Computed values

With HSE06+SOC, we obtain for electrons in YAgSn (P63mc) a thermopower S with 1e+18 carriers/cm³ at 300 K of -13 uV/K, a thermopower S with 1e+19 carriers/cm³ at 300 K of -13 uV/K, a thermopower S with 1e+20 carriers/cm³ at 300 K of -13 uV/K and a thermopower S with 1e+21 carriers/cm³ at 300 K of -13 uV/K.
With r²SCAN+rVV10, we obtain for TlScGa2Br6 (R3) a Tl 6s orbital occupancy per atom of 1.9, an occupied Tl 6s band center relative to the valence band maximum of -4.25 eV, a Tl 6p orbital occupancy per atom of 0.8, a Sc 3d orbital occupancy per atom of 1.5, a Ga 4s orbital occupancy per atom of 1.9 and an occupied Ga 4s band center relative to the valence band maximum of -3.20 eV.
With DFT-PBEsol, we obtain for Nb3Zn2 (I4/mmm) a cell volume per atom of 16 Å^3/atom.
Calculations on Ce3P4 (R-3m) with DFT-PBEsol yield a lowest optical-branch frequency at the BZ center (negative for an imaginary mode) of 78.28 1/cm.